Calculated properties

| compound | symmetry | case | functional | remark | result |
|---|---|---|---|---|---|
| calcium rhodium arsenide (CaRhAs$_{2}$) | No. 63 | - | r2SCAN meta-GGA | - | Drude plasma energy ħΩ_p 4.08 eV; Fermi velocity v$_{F}$ (rms) 6.14 ×10⁵ m/s; ρλ 19.5 ×10⁻¹⁶ Ω m²; lowest plasma frequency ω$_{p}$ 2.06 eV; ħω_p (max) 4.88 eV; electrical resistivity times electron mean free path (ρ·λ) for transport along the best axis 13.5 ×10⁻¹⁶ Ω m² |
| PbFCl-type SrClF | - | Sr vacancy (V$_{Sr}$), growth conditions giving the lowest defect formation energy | r2SCAN with HSE06 band edges | - | formation energy with the Fermi level at midgap 0.66 eV |
| vanadium aluminum carbide (V$_{5}$Al$_{2}$C$_{3}$) | No. 166 | - | r2SCAN meta-GGA | - | unscreened Drude plasma energy 3.50 eV; minimum Drude plasma frequency over polarization directions 1.41 eV; lowest plasmon energy 13.41 eV; α$_{s}$ (opaque sample) 48 %; T$_{lum}$ (film thickness 10 nm) 27 %; width of the hyperbolic region 0.00 eV |
| lithium terbium selenide (LiTbSe$_{2}$) | No. 166 | Li antisite on the Tb site (Li$_{Tb}$), growth conditions giving the lowest defect formation energy | r2SCAN with HSE06 band edges | further charges may be stable | formation energy at the VBM for charge state 0 1.62 eV; formation energy at the VBM for charge state -2 2.44 eV |